compound  symmetry  theory  formation energy [eV/atom]
Ti3V2CrN6  C2/m  r²SCAN  -1.50